Calculated properties

Within bond-order (force field), Cd4TeSe3 (P-43m) is found to have a cell volume of 232.6 Å³ and a number of formula units Z of 1.